Computed values

With PBE, we obtain for orthorhombic Be₂NF (Ima2) a mass density of 2.21 g/cm3 and a cohesive energy (E_coh) of 5.24 eV per atom.